Simulation summary

## BaCaZnS₃ [Cmcm, no. 63]
r²SCAN results
energy above hull: 23 meV/atom
cohesive energy: 4.35 eV/atom
density: 3.81 g/cm³

## KV₂AsO₈ [C2/m, no. 12]
r²SCAN results
energy above hull: 3 meV/atom
cohesive energy: 5.14 eV/atom
density: 3.25 g/cm³

## Eu₂GeS₄ [P2₁/m, no. 11]
r²SCAN results
energy above hull: 7 meV/atom
cohesive energy: 4.45 eV/atom
density: 4.91 g/cm³
observed: density = 4.8 g/cm³ (Sr2GeS4 type, X-ray density)

## Hg(HF₂)₂ [Fddd, no. 70]
r²SCAN results
energy above hull: 0.0 meV/atom
cohesive energy: 2.87 eV/atom
density: 6.05 g/cm³
formation energy with spin-orbit coupling: -1.624 eV/atom

## In2SnTe4 [P-42m]
r2SCAN+rVV10 results
energy above hull: 130 meV/atom
cohesive energy: 2.93 eV/atom
density: 5.17 g/cm³
formation energy with spin-orbit coupling: -0.246 eV/atom

## C₁₆H₈In₂O₁₀ [I4₁22, no. 98]
r2SCAN+rVV10 results
energy above hull: 179 meV/atom
cohesive energy: 5.51 eV/atom
density: 1.31 g/cm³

## Na₄Pd₃O₈ [R-3m, no. 166]
r²SCAN results
energy above hull: 46 meV/atom
cohesive energy: 3.68 eV/atom
density: 4.86 g/cm³

## NaAc(CN₂)₂ [I422, no. 97]
r²SCAN results
energy above hull: 5 meV/atom
cohesive energy: 5.69 eV/atom
density: 5.00 g/cm³
formation energy with spin-orbit coupling: -0.812 eV/atom

## Li₄Ho₃YS₈ [R-3m, no. 166]
r²SCAN results
energy above hull: 0.0 meV/atom
density: 4.46 g/cm³

## CsZnMoF6 [Imma]
r2SCAN+U results
energy above hull: 0.0 meV/atom
density: 4.46 g/cm³

## C₈H₁₀K₄O₁₃ [C2, no. 5]
r2SCAN+rVV10 results
energy above hull: 124 meV/atom
cohesive energy: 4.75 eV/atom
density: 2.07 g/cm³

## Ba₂ThRuO₆ [C2/m, no. 12]
r²SCAN results
energy above hull: 46 meV/atom
cohesive energy: 6.16 eV/atom
density: 7.52 g/cm³
formation energy with spin-orbit coupling: -2.824 eV/atom